Simulation summary

Sr3Pt7Au2 (R-3m) was studied in r²SCAN (remark: metallic, and in good metals electrons carry most of the heat), where its bulk over shear modulus equals 2.64, its longitudinal sound speed equals 3.83 km/s, its transverse sound speed equals 1.92 km/s, its mean sound speed equals 2.16 km/s, its Debye temperature equals 238 K and its minimum lattice thermal conductivity equals 0.58 W/(m K).
NaCl-type ThGe(100) on fcc Cu(111), coincidence cell 2 was studied in r2SCAN+rVV10, where its work of separation equals 2.52 J/m², its shortest distance across equals 2.44 Å and its contact potential equals -1.01 eV.
V₃PdO₉ (C2/c) was studied in r²SCAN, where its bulk modulus equals 35 GPa.
Within r²SCAN, DyNiSb (F-43m) is found to have a highest mode slope of 3.6 cm-1/GPa, a highest mode Gruneisen parameter of 2.10, a least Gruneisen parameter of modes from 50 cm-1 of 1.7 and a bulk modulus of 101 GPa.